TiNb3O6 in P6322, #182 was studied in r2SCAN, where its unit cell volume equals 231.0 Å³, its number of atoms in the cell equals 20 and its volume per atom equals 11.55 Å³.
Within r2SCAN, LiRhPtGa in F-43m, #216 is found to have a unit cell volume (Z = 4) of 208.5 Å³.